Calculated properties

According to r2SCAN + spin-orbit coupling, Li₂CeN₂ (P3̄m1) (remark: The undoped crystal's own electrons and holes change the coefficient by 10 μV/K or more up to 10¹⁸ per cm³ at 900 K, and the second set's often at heavier doping and lower temperature too. Those values hang on the gap, and on giving electrons and holes the same relaxation time. r2SCAN usually makes a gap too narrow. HSE06 gives these bands a gap of 2.68 eV) has a undoped Seebeck coefficient with scattering by density of states (900 K) of 776 μV/K.
According to r2SCAN + spin-orbit coupling, BaSrMgP₂ (Cmc2₁) has a undoped Seebeck coefficient with scattering by density of states (900 K) of -678 μV/K.
According to r2SCAN + spin-orbit coupling, ScSb₃Te₆ (R3̄m) (remark: The undoped crystal's own electrons and holes change the coefficient by 10 μV/K or more up to 10¹⁸ per cm³ at 600 K and up to 10¹⁹ at 900 K, and the second set's often at heavier doping and lower temperature too. Those values, of which some even have their sign reversed, hang on the gap, and on giving electrons and holes the same relaxation time. r2SCAN usually makes a gap too narrow. HSE06 gives these bands a gap of 0.87 eV) has a undoped Seebeck coefficient with scattering by density of states (300 K) of 182 μV/K, a undoped Seebeck coefficient with scattering by density of states (600 K) of -82 μV/K and a undoped Seebeck coefficient with scattering by density of states (900 K) of -110 μV/K.
At the r2SCAN + spin-orbit coupling level, silver niobate (Cmcm) (remark: The undoped crystal's own electrons and holes change the coefficient by 10 μV/K or more up to 10¹⁸ per cm³ at 900 K, and the second set's often at heavier doping and lower temperature too. Those values hang on the gap, and on giving electrons and holes the same relaxation time. r2SCAN usually makes a gap too narrow. HSE06 gives these bands a gap of 2.36 eV) shows a undoped Seebeck coefficient with scattering by density of states (900 K) of -768 μV/K.
According to HSE06 + spin-orbit coupling, Sr2ZnPN (P21/m) has a undoped Seebeck coefficient with scattering by density of states (900 K) of 812 μV/K.
At the r2SCAN + spin-orbit coupling level, BiSb₃Te₆ (R3̄m) (remark: The undoped crystal's own electrons and holes change the coefficient by 10 μV/K or more up to 10¹⁸ per cm³ at 300 K, up to 10¹⁹ at 600 K and up to 10²⁰ at 900 K, and the second set's often at heavier doping and lower temperature too. Those values hang on the gap, and on giving electrons and holes the same relaxation time. r2SCAN usually makes a gap too narrow. HSE06 gives these bands a gap of 0.14 eV) shows a undoped Seebeck coefficient with scattering by density of states (300 K) of -137 μV/K, a undoped Seebeck coefficient with scattering by density of states (600 K) of -90 μV/K and a undoped Seebeck coefficient with scattering by density of states (900 K) of -78 μV/K.
At the HSE06 hybrid DFT level, NdRh₃C (Pm3̄m) shows a undoped Seebeck coefficient with scattering by density of states (300 K) of 4 μV/K, a undoped Seebeck coefficient with scattering by density of states (600 K) of 9 μV/K and a undoped Seebeck coefficient with scattering by density of states (900 K) of 12 μV/K.
At the HSE06 + spin-orbit coupling level, CuSnSeF (P4/nmm) shows a undoped Seebeck coefficient with scattering by density of states (600 K) of -851 μV/K and a undoped Seebeck coefficient with scattering by density of states (900 K) of -535 μV/K.